Computed values

We ran r²SCAN on wurtzite GaP (space group P6₃mc, hexagonal) and found that its highest longitudinal piezoelectric constant e is 0.21 C/m², its maximum d33 over all directions is 1.1 pC/N, its maximum shear piezoelectric charge constant is 1.2 pC/N, its magnitude of the piezoelectric charge constant under hydrostatic pressure is 0.5 pC/N, its highest longitudinal piezoelectric coefficient g is 11.1 mV m/N and its maximum piezoelectric coupling k² for the thickness mode is 0.2 %. When melilite-type Sr₂ZnSi₂O₇ is calculated with r²SCAN, the highest longitudinal piezoelectric constant e is 0.01 C/m², the maximum d33 over all directions is 0.2 pC/N, the maximum shear piezoelectric charge constant is 1.7 pC/N, the magnitude of the piezoelectric charge constant under hydrostatic pressure is 0.0 pC/N, the highest longitudinal piezoelectric coefficient g is 3.0 mV m/N and the maximum piezoelectric coupling k² for the thickness mode is 0.0 %. We ran r²SCAN+rVV10 and r²SCAN on orthorhombic AuAsSe (space group Pca2₁, orthorhombic) and found that its highest longitudinal piezoelectric constant e is 0.24 C/m², its maximum d33 over all directions is 3.1 pC/N, its maximum shear piezoelectric charge constant is 7.6 pC/N, its magnitude of the piezoelectric charge constant under hydrostatic pressure is 2.4 pC/N, its highest longitudinal piezoelectric coefficient g is 16.0 mV m/N and its maximum piezoelectric coupling k² for the thickness mode is 0.2 %. When MgHgSeS (space group R3m) is calculated with r²SCAN+rVV10 and r²SCAN, the highest longitudinal piezoelectric constant e is 0.44 C/m², the maximum d33 over all directions is 10.7 pC/N, the maximum shear piezoelectric charge constant is 21.7 pC/N, the magnitude of the piezoelectric charge constant under hydrostatic pressure is 0.1 pC/N, the highest longitudinal piezoelectric coefficient g is 100 mV m/N and the maximum piezoelectric coupling k² for the thickness mode is 2.5 %. We ran r²SCAN+rVV10 and r²SCAN on La3CuSnSe7 (space group P63) and found that its highest longitudinal piezoelectric constant e is 1.02 C/m², its maximum d33 over all directions is 31.4 pC/N, its maximum shear piezoelectric charge constant is 36.0 pC/N, its magnitude of the piezoelectric charge constant under hydrostatic pressure is 3.7 pC/N, its highest longitudinal piezoelectric coefficient g is 146 mV m/N and its maximum piezoelectric coupling k² for the thickness mode is 8.1 %. When hexagonal Na₆MnO₄ (space group P6₃mc, hexagonal) is calculated with r²SCAN+U and HSE06, the highest longitudinal piezoelectric constant e is 0.32 C/m², the maximum d33 over all directions is 4.0 pC/N, the maximum shear piezoelectric charge constant is 5.8 pC/N, the magnitude of the piezoelectric charge constant under hydrostatic pressure is 0.4 pC/N, the highest longitudinal piezoelectric coefficient g is 55.4 mV m/N and the maximum piezoelectric coupling k² for the thickness mode is 1.3 %. We ran PBEsol+U on triclinic SrV₃(BO₃)₄ (space group P1, triclinic) and found that its highest longitudinal piezoelectric constant e is 0.76 C/m², its maximum d33 over all directions is 5.2 pC/N, its maximum shear piezoelectric charge constant is 12.0 pC/N, its magnitude of the piezoelectric charge constant under hydrostatic pressure is 4.2 pC/N, its highest longitudinal piezoelectric coefficient g is 38.8 mV m/N and its maximum piezoelectric coupling k² for the thickness mode is 1.7 %. We ran r²SCAN on trigonal SrGaGeH (space group P3m1, trigonal) and found that its highest longitudinal piezoelectric constant e is 0.20 C/m², its maximum d33 over all directions is 1.8 pC/N, its maximum shear piezoelectric charge constant is 4.7 pC/N, its magnitude of the piezoelectric charge constant under hydrostatic pressure is 2.3 pC/N, its highest longitudinal piezoelectric coefficient g is 10.2 mV m/N and its maximum piezoelectric coupling k² for the thickness mode is 0.2 %.